Crystal, Space group, Functional, Remark, Result
MnCmO3, Pnma, r²SCAN+U shifted to the HSE06 gap, -, calculated absorption onset relative to the band gap 0.83 eV; direct absorption onset at α = 10 μm⁻¹ 2.90 eV; direct absorption coefficient at 589 nm 0.022 per μm; theoretical maximum power conversion efficiency of a 0.5 μm thick solar cell from direct absorption 7.5 %
MgAg5SbO6, P-31c, r²SCAN shifted to the HSE06 gap, -, calculated absorption onset relative to the band gap 1.06 eV; direct absorption onset at α = 10 μm⁻¹ 2.47 eV; direct absorption coefficient at 589 nm 0.65 per μm; theoretical maximum power conversion efficiency of a 0.5 μm thick solar cell from direct absorption 9.8 %
Hf2CrNa2S6, C2/m, r²SCAN shifted to the HSE06 gap, -, calculated absorption onset relative to the band gap 0.10 eV; direct absorption onset at α = 10 μm⁻¹ 1.67 eV; direct absorption coefficient at 589 nm 12 per μm; theoretical maximum power conversion efficiency of a 0.5 μm thick solar cell from direct absorption 27.5 %
Cu2Mg2Ba3Sb4, P-3m1, r²SCAN+rVV10 shifted to the HSE06 gap, -, calculated absorption onset relative to the band gap 0.66 eV; direct absorption onset at α = 10 μm⁻¹ 1.84 eV; direct absorption coefficient at 589 nm 27 per μm; theoretical maximum power conversion efficiency of a 0.5 μm thick solar cell from direct absorption 13.1 %
PdRbF4, C2/c, r²SCAN shifted to the HSE06 gap, -, calculated absorption onset relative to the band gap 0.25 eV; direct absorption onset at α = 10 μm⁻¹ 2.77 eV; direct absorption coefficient at 589 nm 0.00 per μm; theoretical maximum power conversion efficiency of a 0.5 μm thick solar cell from direct absorption 7.8 %
UNaI4, C2/m, r²SCAN+rVV10 shifted to the HSE06 gap, -, calculated absorption onset relative to the band gap 0.04 eV; direct absorption onset at α = 10 μm⁻¹ 4.94 eV; direct absorption coefficient at 589 nm 5.8 per μm; theoretical maximum power conversion efficiency of a 0.5 μm thick solar cell from direct absorption 22.5 %
Al2MnTe4, P-42m, r²SCAN+rVV10 shifted to the HSE06 gap, -, calculated absorption onset relative to the band gap 0.37 eV; direct absorption onset at α = 10 μm⁻¹ 3.29 eV; direct absorption coefficient at 589 nm 0.13 per μm; theoretical maximum power conversion efficiency of a 0.5 μm thick solar cell from direct absorption 13.9 %
ordered NaHg0.5Cd0.5Br3, R3, r²SCAN+rVV10 shifted to the HSE06 gap, -, calculated absorption onset relative to the band gap 0.30 eV; direct absorption onset at α = 10 μm⁻¹ 3.31 eV; direct absorption coefficient at 589 nm 0.00 per μm; theoretical maximum power conversion efficiency of a 0.5 μm thick solar cell from direct absorption 7.7 %
MoKF6, Immm, r²SCAN+U shifted to the HSE06 gap, -, calculated absorption onset relative to the band gap 3.55 eV; direct absorption onset at α = 10 μm⁻¹ 5.80 eV; direct absorption coefficient at 589 nm 0.00 per μm; theoretical maximum power conversion efficiency of a 0.5 μm thick solar cell from direct absorption 0.8 %
lead sesquioxide, Pmn21, r²SCAN shifted to the HSE06 gap, -, calculated absorption onset relative to the band gap 0.47 eV; direct absorption onset at α = 10 μm⁻¹ 2.17 eV; direct absorption coefficient at 589 nm 6.7 per μm; theoretical maximum power conversion efficiency of a 0.5 μm thick solar cell from direct absorption 19.2 %
WInBa2O6, I4/mmm, r²SCAN+U shifted to the HSE06 gap, -, calculated absorption onset relative to the band gap 1.41 eV; direct absorption onset at α = 10 μm⁻¹ 3.00 eV; direct absorption coefficient at 589 nm 0.054 per μm; theoretical maximum power conversion efficiency of a 0.5 μm thick solar cell from direct absorption 3.9 %
AgGeTeO6, C2/c, r²SCAN shifted to the HSE06 gap, -, calculated absorption onset relative to the band gap 0.09 eV; direct absorption onset at α = 10 μm⁻¹ 2.25 eV; direct absorption coefficient at 589 nm 0.00 per μm; theoretical maximum power conversion efficiency of a 0.5 μm thick solar cell from direct absorption 18.4 %
YAt2Br, C2/m, r²SCAN shifted to the HSE06 gap + spin-orbit coupling, -, calculated absorption onset relative to the band gap 0.36 eV; direct absorption onset at α = 10 μm⁻¹ 3.24 eV; direct absorption coefficient at 589 nm 0.00 per μm; theoretical maximum power conversion efficiency of a 0.5 μm thick solar cell from direct absorption 4.9 %
UHg3Te2Br6, C2/m, r²SCAN+U shifted to the HSE06 gap, -, calculated absorption onset relative to the band gap 0.59 eV; direct absorption onset at α = 10 μm⁻¹ 3.39 eV; direct absorption coefficient at 589 nm 0.00 per μm; theoretical maximum power conversion efficiency of a 0.5 μm thick solar cell from direct absorption 6.0 %
UCa3P4, P2/c, r²SCAN shifted to the HSE06 gap + spin-orbit coupling, -, calculated absorption onset relative to the band gap 0.08 eV; direct absorption onset at α = 10 μm⁻¹ 1.58 eV; direct absorption coefficient at 589 nm 25 per μm; theoretical maximum power conversion efficiency of a 0.5 μm thick solar cell from direct absorption 30.3 %
RuK3Rb2O6, C2/m, r²SCAN shifted to the HSE06 gap, -, calculated absorption onset relative to the band gap 0.05 eV; direct absorption onset at α = 10 μm⁻¹ 1.50 eV; direct absorption coefficient at 589 nm 0.00 per μm; theoretical maximum power conversion efficiency of a 0.5 μm thick solar cell from direct absorption 23.2 %
IrClF4, P21, r²SCAN+rVV10 shifted to the HSE06 gap, -, calculated absorption onset relative to the band gap 0.11 eV; direct absorption onset at α = 10 μm⁻¹ 2.01 eV; direct absorption coefficient at 589 nm 18 per μm; theoretical maximum power conversion efficiency of a 0.5 μm thick solar cell from direct absorption 26.3 %
MgP2, P43212, r²SCAN shifted to the HSE06 gap, -, calculated absorption onset relative to the band gap 0.19 eV; direct absorption onset at α = 10 μm⁻¹ 3.06 eV; direct absorption coefficient at 589 nm 0.00 per μm; theoretical maximum power conversion efficiency of a 0.5 μm thick solar cell from direct absorption 14.9 %
UAgLi2Br8, P-1, r²SCAN+U shifted to the HSE06 gap, -, calculated absorption onset relative to the band gap 0.03 eV; direct absorption onset at α = 10 μm⁻¹ 1.96 eV; theoretical maximum power conversion efficiency of a 0.5 μm thick solar cell from direct absorption 20.5 %
ScTm2Tl3S6, C2/m, r²SCAN shifted to the HSE06 gap, 4f levels left out, calculated absorption onset relative to the band gap 1.36 eV; direct absorption onset at α = 10 μm⁻¹ 3.38 eV; direct absorption coefficient at 589 nm 0.00 per μm; theoretical maximum power conversion efficiency of a 0.5 μm thick solar cell from direct absorption 3.4 %
Bi2Rb2CsBr9, P-3m1, r²SCAN shifted to the HSE06 gap + spin-orbit coupling, -, calculated absorption onset relative to the band gap 0.17 eV; direct absorption onset at α = 10 μm⁻¹ 2.61 eV; direct absorption coefficient at 589 nm 0.00 per μm; theoretical maximum power conversion efficiency of a 0.5 μm thick solar cell from direct absorption 13.4 %
Pd3CoCs2F12, P-1, r²SCAN+U shifted to the HSE06 gap, -, calculated absorption onset relative to the band gap 0.10 eV; direct absorption onset at α = 10 μm⁻¹ 2.62 eV; direct absorption coefficient at 589 nm 1.3 per μm; theoretical maximum power conversion efficiency of a 0.5 μm thick solar cell from direct absorption 19.8 %
C23H13NO2, P21/m, r²SCAN+rVV10 shifted to the HSE06 gap, -, calculated absorption onset relative to the band gap 0.04 eV; direct absorption onset at α = 10 μm⁻¹ 3.12 eV; direct absorption coefficient at 589 nm 0.00 per μm; theoretical maximum power conversion efficiency of a 0.5 μm thick solar cell from direct absorption 14.1 %
IrLu3O7, P21/m, r²SCAN shifted to the HSE06 gap, -, calculated absorption onset relative to the band gap 0.03 eV; direct absorption onset at α = 10 μm⁻¹ 1.93 eV; direct absorption coefficient at 589 nm 11 per μm; theoretical maximum power conversion efficiency of a 0.5 μm thick solar cell from direct absorption 25.8 %